| formula | symmetry | case | theory | remark | result |
|---|---|---|---|---|---|
| PtIn2 | C2/m | - | r2SCAN | - | mean Bader basin volume (Pt) 23.3 Å³; mean Bader basin volume (In) 19.7 Å³ |
| Cu(111) deposited on Li2O(111) | - | - | r2SCAN+rVV10 | this method failed a lab check: work of separation | work of separation 0.597 J/m² |
| monoclinic OsTl3Cl7 | Cm, #8 | - | r2SCAN+rVV10 | - | calculated band gap 0.27 eV |
| tetragonal ordered Cs0.25Na0.75Li3GeO4 | I4/m, #87 | holes in the valence band | HSE06 + SOC | - | Seebeck coefficient at 600 K (doping 1e+18 per cm³) 760 μV/K; Seebeck coefficient at 600 K (doping 1e+19 per cm³) 561 μV/K; Seebeck coefficient at 600 K (doping 1e+20 per cm³) 363 μV/K; Seebeck coefficient at 600 K (doping 1e+21 per cm³) 170 μV/K |